First-principles data

DFT-r2SCAN run on Nd7Cu8O16 (I4/mmm, tetragonal) finished: minimum ħω_p over polarizations = 2.37 eV, ωp,mid/ωp,max (principal values) = 1, flat-surface solar absorptance = 63 %, visible light transmittance of a film 10 nm thick = 84 %, localised surface plasmon Q factor (−ε1/ε2) for 633 nm light = 0.00, R(633 nm) = 11 %
DFT-PBEsol run on NiAs-type ScTe, wavelength: 555, thickness: 200 finished: minimum ħω_p over polarizations = 2.94 eV, ωp,mid/ωp,max (principal values) = 0.79, R(555 nm) = 29 %, localised surface plasmon Q factor (−ε1/ε2) for 555 nm light = 0.00, lightness index L* = 61.1, CIELAB red–green component = 5